Computed values

orthorhombic AgAlSTe (#24); DFT (r2SCAN); volume of the unit cell (Z = 4): 410.2 Å³; volume per atom: 25.64 Å³
tetragonal TaNb₂As (#82); PET-OMAD-S (machine-learned potential); cell volume V (Z = 8): 543.0 Å³; volume per atom: 16.97 Å³